First-principles data

According to DFT-r2SCAN, BaBe2(PO4)2 (space group P-3, #147) has a crystallographic density Dx of 3.48 g/cm3, an energy above the lowest-energy combination of other phases of -59 meV/atom and an energy of cohesion of 5.94 eV/atom. In experiments on BaBe2(PO4)2 (minjiangite, P6/mmm), the density is 3.49 g/cm³ (single crystal, calculated from X-ray cell).
According to r2SCAN+U, Li2V3WO8 (space group C2/m, #12) has a crystallographic density Dx of 5.29 g/cm3 and an energy above the lowest-energy combination of other phases of 28 meV/atom.
According to DFT-r2SCAN, RbMg3Co2Tl6 (space group P6/mmm) has a magnetic moment per atom of 0.00 μB per atom.
At the r2SCAN+D4 level, (C4H4N2)(C2Cl2) (space group P-1, #2) shows a calculated direct gap Eg^dir of 3.35 eV.
At the r2SCAN+rVV10 level, ScSn2TaO6 (space group Pc, #7) shows a calculated direct gap Eg^dir of 2.96 eV.
According to DFT-PBE, antifluorite Li2Te (at 3 GPa) has a calculated bandgap energy of 2.36 eV.
At the a calculation of effective masses (r2SCAN on HSE06's structure, without spin-orbit coupling) level, MgHfN2 (space group I41/amd, #141) shows a ⟨mh*⟩ (r²SCAN) of 0.63 m_0, an electron DOS mass of 0.38 m_0, a m*e along the lightest axis of 0.20 m_0, an electron effective mass in the heaviest direction of 1.38 m_0, an interband spacing to the next-higher band at the electron band edge of 2.43 eV and a valence-band DOS effective mass of 1.34 m_0.
According to DFT (LDA), half-Heusler TiNiSb has an average DOS within approximately ±0.2 eV of the Fermi level of 1.191 states/eV per atom and a mean Fermi speed of 2.359 10⁵ m/s.
At the rev-vdW-DF2 level, ZrTiAl2Sb2 (space group F222, #22) shows a bulk elastic modulus of 90 GPa.
According to DFT-r2SCAN, MnFe2N (space group C2221, #20) has a site magnetic moment (max.) of 2.98 μB, a saturation magnetic polarisation Js of 0.00 T, an abs((N_↑ − N_↓)/(N_↑ + N_↓)) at EF of 0.0 % and an energy of the lowest non-ferromagnetic order relative to the ferromagnetic state of -8 meV per magnetic atom.
According to PET-OMAD-S (machine-learned potential), Na3As-type Li3P has a GH of 34.17 GPa, an E_VRH of 79.71 GPa, an elastic constant C11 of 98.85 GPa, an elastic constant C12 of 21.87 GPa, an elastic constant C13 of 1.81 GPa and an elastic constant C33 of 109.7 GPa.
According to vdW-DF3-opt2, Cs5Ag2Cl4 (space group I4/mmm) has a magnetic moment per atom of 0.00 μB per atom.
At the DFT-PBE level, Mn (space group Fm-3m, #225) (remark: doubtful) shows a bulk elastic modulus of 285 GPa. As measured, Mn (α, I-43m) has a bulk modulus of 120 GPa.
According to rev-vdW-DF2, rock-salt AgBr has a crystallographic density Dx of 6.51 g/cm3 and an energy above the lowest-energy combination of other phases of -31 meV/atom. In the lab, AgBr (Fm-3m) shows a density of 6.473 g/cm³ (bromyrite, 298 K).
According to DFT-r2SCAN, DyMgIn (space group P-62m, #189) has an enthalpy of formation of -0.51 eV/atom.
At the r2SCAN+rVV10 level, S4Cl (space group Imm2) shows a crystallographic density Dx of 2.07 g/cm3, an energy above the lowest-energy combination of other phases of 68 meV/atom and an energy of cohesion of 2.76 eV/atom.
At the DFT-r2SCAN level, NaTlF4 (space group P3, #143) shows a crystallographic density Dx of 7.04 g/cm3, an energy above the lowest-energy combination of other phases of 8 meV/atom and an energy of cohesion of 3.48 eV/atom.
According to DFT-r2SCAN, K2HAsO4 (space group P21, #4) has a crystallographic density Dx of 2.80 g/cm3, an energy above the lowest-energy combination of other phases of -12 meV/atom and an energy of cohesion of 3.98 eV/atom.
According to PBEsol with the coupling to phonons, Li4H (space group Pm-3m, #221) has a Sommerfeld coefficient of 7.82 mJ/(mol K²).
At the PBEsol+DMFT at 600 K level, β-BiFeO3 (space group Pnma, #62) shows a proportion of states on the magnetic ions at that gap's poorer edge of 17 %.
At the HSEsol level, CsNbI4Cl2 (space group C2, #5) shows a magnetic moment per atom of 0.00 μB per atom.
According to DFT-PBE, HgCd2I6 (space group F222) has a volume per atom of 70.4 Å3/atom.
According to DFT-HSE06, KAgF2 (space group I41/amd, #141) has a calculated bandgap energy of 3.43 eV.
According to VASP (PBE), an AlInAs2 region 1.15 µm thick with a doping level of 1 × 10¹⁵ cm⁻³ has a voltage at breakdown of 39.7 V, a log10 of the tunneling current at the breakdown voltage of 1.54 A/cm², a threshold energy for electron-initiated impact ionization of 2.67 eV and an electron drift velocity vn at electrical breakdown of 0.541 10⁷ cm/s.